DFT results

Task: estimate the r2SCAN+rVV10 result for the (001) surface of Sc2OI3 (C2/m).
Answer: E_surf 0.13 J m-2

Task: estimate the DFT (r2SCAN) result for a (100)-oriented surface of Hg2 Se1 Te1 (P-4m2, #115) (6.7 Å thin film).
Answer: E_surf 0.19 J m-2

Q: What does DFT (PBEsol) give for a (110)-oriented surface of H4 Li1 Pd3 (Pbam, #55)?
A: The E_surf is 0.87 J m-2.

Task: estimate the GAM result for the (110) surface of VW2Ge3Si3 (I4mm) (4.6 Å film) (remark: doubtful: it includes the strain energy of another functional's geometry).
Answer: E_surf 2.43 J m-2

Q: What does DFT (LDA) give for a (10-10)-oriented surface of Co1 Ir2 (P6₃/mmc, #194)?
A: The E_surf is 2.97 J m-2.

Task: estimate the r2SCAN+rVV10 result for a (110)-oriented surface of orthorhombic Ni₄Nb₂O₉ (Pbcn, #60).
Answer: E_surf 1.44 J m-2

Task: estimate the r2SCAN+rVV10 result for a (101)-oriented surface of thulium(III) sulfide (Pnma, #62).
Answer: E_surf 0.65 J m-2

Task: estimate the DFT (r2SCAN) result for a (21-32)-oriented surface of Fe3 Sc1 Si2 (P6/mmm, #191).
Answer: E_surf 2.24 J m-2

Q: What does DFT (r2SCAN) give for a (110)-oriented surface of Ag20 Bi3 F32 Ru1 (I-4, #82) (remark: perhaps lowered by a distortion)?
A: The E_surf is 0.42 J m-2.

Task: estimate the DFT (r2SCAN) result for a (111)-oriented surface of Hg3 Zr1 (Pm-3m, #221) (Hg3 Zr1 termination above Hg3 Zr1).
Answer: E_surf 0.86 J m-2

Task: estimate the DFT (r2SCAN) result for the (130) surface of BaAgScTe3 (Cmcm).
Answer: E_surf 0.35 J m-2

Q: What does DFT (r2SCAN) give for a (310)-oriented surface of Co1 Nb1 O4 (I4₁md, #109) (spin polarisation off) (remark: may be polar)?
A: The E_surf is 1.38 J m-2.

Task: estimate the DFT (r2SCAN) result for a (110)-oriented surface of Nb4 Ni1 Si1 (P4/mcc, #124) (spin polarisation off).
Answer: E_surf 2.73 J m-2

Task: estimate the DFT (r2SCAN) result for the (110) surface of Co8RhS8 (Fm-3m) (ending in half a plane of Co4S4 over Co4RhS4).
Answer: E_surf 1.15 J m-2

Q: What does hybrid DFT (HSE06) give for the (010) surface of TlNi3O6 (C2/m) (8.4 Å film) (remark: doubtful: it includes the strain energy of another functional's geometry)?
A: The E_surf is 0.49 J m-2.

Task: estimate the DFT (r2SCAN) result for a (110)-oriented surface of N2 Ni1 Y2 (I4/mmm, #139) (9.7 Å thin film).
Answer: E_surf 1.19 J m-2

Task: estimate the DFT (r2SCAN) result for the (11-4) surface of MgAg3Al (P21/c).
Answer: E_surf 0.99 J m-2

Q: What does DFT (r2SCAN) give for a (0001)-oriented surface of Dy5 Tl3 (P6₃/mcm, #193)?
A: The E_surf is 0.99 J m-2.

Task: estimate the HSEsol result for a (100)-oriented surface of F1 Se1 Zn1 (C2, #5) (6.8 Å thin film) (remark: doubtful: it includes the strain energy of another functional's geometry).
Answer: E_surf 0.13 J m-2

Q: What does r2SCAN+rVV10 give for the (11-1) surface of Cu16Hg7OsSi8Te24S8 (Cm)?
A: The E_surf is 0.51 J m-2.

Q: What does hybrid DFT (HSE06) give for the (11-20) surface of AgCu3Al2 (P3m1) (4.1 Å film) (remark: doubtful: it includes the strain energy of another functional's geometry)?
A: The E_surf is 1.24 J m-2.

Q: What does PET-OMat-S (machine-learned potential) give for a (11-20)-oriented surface of Ba2 Bi1 Li2 Sb1 (P-6m2, #187) (9.8 Å thin film)?
A: The E_surf is 0.54 J m-2.

Q: What does DFT (r2SCAN) give for a (311)-oriented surface of Al2 Co1 (Fd-3m, #227) (spin polarisation off)?
A: The E_surf is 1.99 J m-2.

Q: What does r2SCAN+rVV10 give for a (01-14)-oriented surface of Ca2 Mg1 Sn3 Te6 (P-3m1, #164)?
A: The E_surf is 0.39 J m-2.